## tetragonal barium ruthenium oxide (Ba3Ru2O7) (I4/mmm)
DFT-r2SCAN results
energy above the convex hull: 10 meV/atom
cohesive energy of the solid: 5.41 eV per atom
Fermi-level density of states: 0.17 per eV per atom
unrenormalised electronic heat capacity coefficient: 4.8 mJ/(mol K²)
density: 6.99 g/cm3

## PdGeSe4 (P2/m)
PBEsol+DMFT results
Sommerfeld parameter γ: 2.340 mJ/(mol K²)

## orthorhombic W-Mo-Rh compound WMo5Rh6 (Cmmm)
DFT-r2SCAN results
energy above the convex hull: 16 meV/atom
cohesive energy of the solid: 5.91 eV per atom
Fermi-level density of states: 0.47 per eV per atom
unrenormalised electronic heat capacity coefficient: 13.4 mJ/(mol K²)
density: 12.22 g/cm3
spin-orbit-corrected formation energy per atom: -0.175 eV per atom

## trigonal yttrium bismuth sulfide (Y3BiS2) (P-3m1)
DFT-r2SCAN results
energy above the convex hull: 67 meV/atom
cohesive energy of the solid: 5.24 eV per atom
Fermi-level density of states: 0.35 per eV per atom
unrenormalised electronic heat capacity coefficient: 4.92 mJ/(mol K²)
density: 6.16 g/cm3
spin-orbit-corrected formation energy per atom: -1.811 eV per atom

## tetragonal Eu4CmS5 (I4/mmm)
DFT-r2SCAN results
energy above the convex hull: 12 meV/atom
cohesive energy of the solid: 5.11 eV per atom
Fermi-level density of states: 0.25 per eV per atom
unrenormalised electronic heat capacity coefficient: 0.71 ×10⁻⁴ k_B/K per atom
density: 6.87 g/cm3
M_tot: 20.88 μB per formula unit

## Ag4Au8Ga (Pmm2)
DFT-r2SCAN results
energy above the convex hull: 53 meV/atom
cohesive energy of the solid: 3.25 eV per atom
Fermi-level density of states: 0.25 per eV per atom
unrenormalised electronic heat capacity coefficient: 7.7 mJ/(mol K²)
density: 14.41 g/cm3
spin-orbit-corrected formation energy per atom: -0.039 eV per atom

## cubic lanthanum bismuth oxide (La3Bi3O11) (Pn-3)
DFT-r2SCAN results
energy above the convex hull: 92 meV/atom
cohesive energy of the solid: 5.13 eV per atom
Fermi-level density of states: 0.23 per eV per atom
unrenormalised electronic heat capacity coefficient: 9.4 mJ/(mol K²)
density: 7.96 g/cm3
spin-orbit-corrected formation energy per atom: -2.115 eV per atom

## Gd2Cl3 (C2/m)
r2SCAN+rVV10 results
isochoric molar heat capacity at 50 K: 42.5 J/(mol K)
isochoric molar heat capacity at 100 K: 85.0 J/(mol K)
isochoric molar heat capacity at 200 K: 112.0 J/(mol K)
isochoric molar heat capacity at 298 K: 118.5 J/(mol K)
isochoric molar heat capacity at 600 K: 123.0 J/(mol K)
isochoric molar heat capacity at 1000 K: 124.0 J/(mol K)

## amorphous 56.8ZrO2-18.3Al2O3-24.9HfO2 (mol%)
r2SCAN+rVV10 results
remark: a learned potential made the glass
vibrational entropy (300 K): 2.12 k_B per atom
energy of zero-point motion: 74.3 meV/atom

## tetragonal magnesium manganese vanadium fluoride (MgMnVF6) (P4_2nm)
r2SCAN+U results
isochoric molar heat capacity at 50 K: 27.9 J/(mol K)
isochoric molar heat capacity at 100 K: 83.7 J/(mol K)
isochoric molar heat capacity at 200 K: 157.5 J/(mol K)
isochoric molar heat capacity at 298 K: 189.0 J/(mol K)
isochoric molar heat capacity at 600 K: 214.2 J/(mol K)
isochoric molar heat capacity at 1000 K: 220.5 J/(mol K)

## Heusler MgNi2In
PBEsol+DMFT results
Sommerfeld parameter γ: 6.616 mJ/(mol K²)

## Ti5CuSb2 (I4/mcm)
DFT-r2SCAN results
equilibrium volume at 300 K: 17.59 Å^3/atom
theoretical density at a temperature of 300 K: 6.45 g/cm3
bulk modulus without zero-point or thermal effects: 120 GPa
bulk modulus of elasticity at 0 K: 118 GPa
bulk modulus of elasticity at 300 K: 115 GPa
heat capacity Cp at 300 K: 195.2 J/(mol K)